Lu3Si5 on GaP(001) by DFT (r2SCAN) → areal energy density of the interface -0.06 J m⁻²
rhombohedral Sc₃InAlN₅ (#160) by HSEsol → calculated smallest direct gap 2.772 eV